First-principles data

L12 TmPt3
functional: PBEsol
volume of the conventional unit cell (Z = 1): 65.97 Å³

Li2VF4 (space group No. 74)
functional: r2SCAN+U
volume of the conventional unit cell: 296.5 Å³
number of formula units Z: 4
volume per atom: 10.59 Å³

tetradymite-type Sb2SeTe2 (space group R-3m)
functional: PBE+D3(BJ)
volume of the conventional unit cell (hexagonal axes, Z = 3): 446.1 Å³

W4NiGaS8 (space group No. 216)
functional: HSE06
volume of the conventional unit cell (56 atoms): 957.0 Å³

CoIr3Ga4 (space group No. 229)
functional: BEEF-vdW
volume of the conventional unit cell: 223.6 Å³
number of formula units Z: 2
volume per atom: 13.98 Å³

CdGeS2 (space group P4/mmm)
functional: r²SCAN
volume of the conventional unit cell (4 atoms): 80.00 Å³
volume per atom: 20.00 Å³

Cs3TlCo2F8 (space group No. 164)
functional: r2SCAN+U
volume of the conventional unit cell: 306.2 Å³
number of atoms in the cell: 14

RbOH (space group No. 144)
functional: r²SCAN
volume of the conventional unit cell (9 atoms): 138.9 Å³

Ti4NiCu (space group No. 123)
functional: optPBE-vdW
volume of the conventional unit cell (6 atoms): 90.83 Å³

Sc2FeRh (space group No. 123)
functional: r²SCAN
volume of the conventional unit cell: 66.96 Å³
number of atoms in the cell: 4

ScNi2SiB2 (space group No. 65)
functional: r²SCAN
volume of the conventional unit cell (Z = 2): 126.1 Å³

Mg3ZnHg2O6 (space group No. 6)
functional: r2SCAN+D3(BJ)-ATM
volume of the conventional unit cell: 140.8 Å³
number of formula units Z: 1

AgInPb5 (space group P4/mmm)
functional: r²SCAN
volume of the conventional unit cell: 210.1 Å³
number of formula units Z: 1

TaMoW2CN3 (space group No. 156)
functional: r²SCAN
volume of the conventional unit cell: 82.77 Å³
number of atoms in the cell: 8

Sr6LiMgIn4 (space group C2/m)
functional: PBEsol
volume of the conventional unit cell (Z = 2): 788.0 Å³

Ag4WO5 (space group No. 87)
functional: PET-OMat-S (machine-learned potential)
volume of the conventional unit cell (20 atoms): 295.4 Å³
volume per atom: 14.77 Å³